{"compound": "half-Heusler SnPdHf", "method": "DFT (r2SCAN)", "hydrostatic pressure coefficient of the energy gap [meV/GPa]": 5.2, "theoretical bandgap volume deformation potential αV [eV]": -0.71, "theoretical change in the smallest direct energy gap per unit volumetric strain [eV]": -0.42, "inverse volume compressibility [GPa]": 135}